Simulation summary

r²SCAN+U predicts that CaV(PO4)2 [C2/m] has a magnetic moment of 0.00 μ_B/atom. r²SCAN gives Ca3Ti8S16 [C2/m] a magnetic moment of 0.22 μ_B/atom.